First-principles data

* tetragonal Sr₂Pt₃Ga₄Ge (space group P-4m2, tetragonal): r²SCAN hull distance 38 meV/atom, crystal binding energy relative to isolated atoms 4.39 eV atom⁻¹, total density of states (TDOS) at EF 0.47 per eV per atom, bare electronic specific heat coefficient γ 11.2 mJ/(mol K²), theoretical density 9.20 g/cc, E_form (SOC) -0.788 eV atom⁻¹
* tetragonal Cu₄Zn₅ (space group I4/mmm, tetragonal): r²SCAN hull distance 35 meV/atom, crystal binding energy relative to isolated atoms 2.63 eV atom⁻¹, total density of states (TDOS) at EF 0.22 per eV per atom, bare electronic specific heat coefficient γ 4.68 mJ/(mol K²), theoretical density 8.50 g/cc